DFT results

1. helvite (Be₃Mn₄O₁₂SSi₃): DFT-HSE06 m_spin(Mn) 4.11 μ_B
2. spinel Mn₂O₄Zn: HSEsol m_spin(Mn) 3.27 μ_B